Computed values

optB88-vdW gives zinc germanium nitride [P-6m2, hexagonal] a unit-cell volume of 54.20 Å³, a number of atoms in the cell of 4 and a volume per atom of 13.55 Å³.
r²SCAN+rVV10 predicts that BeGeW2Te6 [P1, triclinic] has a unit cell volume (60 atoms) of 1598 Å³ and a volume per atom of 26.64 Å³.
r²SCAN+rVV10 gives Mg2STe [P-4m2, tetragonal] a conventional cell volume of 109.7 Å³, a number of formula units Z of 1 and a volume per atom of 27.42 Å³.
PBE predicts that InCr2Sr2 [C2/c, monoclinic] has a unit cell volume of 586.4 Å³ and a number of atoms in the cell of 20.
r2SCAN gives ZnNbTi [C2/m, monoclinic] a unit cell volume of 196.8 Å³ and a number of atoms in the cell of 12.
r²SCAN+rVV10 gives CsErZnTe3 [Cmcm] a conventional cell volume (24 atoms) of 841.0 Å³.
MACE-MPA-0 (machine-learned potential) gives Al4Cu2MoNb [C2, monoclinic] a volume of the unit cell (48 atoms) of 711.6 Å³ and a volume per atom of 14.82 Å³.
r2SCAN gives Y7CmSi8O28 [P1, triclinic] a unit cell volume (44 atoms) of 571.1 Å³.
PBEsol predicts that anatase-type ZrO2 [I41/amd] has a volume of the conventional unit cell of 170.3 Å³, a number of formula units Z of 4 and a volume per atom of 14.19 Å³.
r²SCAN+D3(BJ) gives solid hydrogen peroxide (HO) [P41212, tetragonal] a unit cell volume (Z = 8) of 118.6 Å³.
SCAN predicts that strontium thioaluminate [I422, tetragonal] has a volume of the unit cell (14 atoms) of 328.3 Å³.
PBEsol predicts that GaCuBeSe3 [Cc, monoclinic] has a conventional cell volume (24 atoms) of 476.9 Å³ and a volume per atom of 19.87 Å³.
PBE+D3(BJ) predicts that Zr2S3Se [P3m1] has a unit cell volume of 132.7 Å³, a number of formula units Z of 1 and a volume per atom of 22.11 Å³.
PBEsol predicts that kesterite-type copper zinc germanium selenide has a unit cell volume of 344.3 Å³ and a number of formula units Z of 2.
PET-OMat-S (machine-learned potential) gives MgPb3S2Se2 [R3m, rhombohedral] a volume of the conventional unit cell (hexagonal axes, 24 atoms) of 627.5 Å³.
r2SCAN predicts that La2CH2 [I-4m2, tetragonal] has a cell volume of 262.4 Å³ and a number of atoms in the cell of 10.
PET-MAD-S 1.6 (machine-learned potential) predicts that In3NAs2 [Imm2, orthorhombic] has a cell volume V of 280.0 Å³ and a number of atoms in the cell of 12.
GFN1-xTB (tight binding) gives Ge2Si11C [Imm2] a conventional cell volume (28 atoms) of 570.0 Å³.
MACE-MPA-0 (machine-learned potential) gives PtPd6 [C2/m, monoclinic] a volume of the unit cell (Z = 2) of 216.5 Å³.
r²SCAN+rVV10 gives ZrMgSe3 [P21/m, monoclinic] a unit cell volume (Z = 16) of 1908 Å³.
r2SCAN predicts that Pb2Tl4TbK [P4/mmm, tetragonal] has a volume of the unit cell (8 atoms) of 231.8 Å³ and a volume per atom of 28.98 Å³.
r2SCAN gives Ni6NbZr [Pmm2, orthorhombic] a unit cell volume (Z = 1) of 99.68 Å³.
r²SCAN+U predicts that CrMn2O4 [C2/c, monoclinic] has a conventional cell volume (28 atoms) of 307.4 Å³.
PBEsol predicts that Al2In3BAs6 [Cm, monoclinic] has a cell volume (24 atoms) of 568.2 Å³ and a volume per atom of 23.68 Å³.